First-principles data

WAu5ZnPd (space group Fmm2) / r2SCAN meta-GGA / unit cell volume (Z = 4) 529.7 Å³ / volume per atom 16.55 Å³
monoclinic Ag6In2Ni3 (space group C2/m) / HSE06 hybrid DFT / unit cell volume 354.9 Å³ / number of formula units Z 2 / volume per atom 16.13 Å³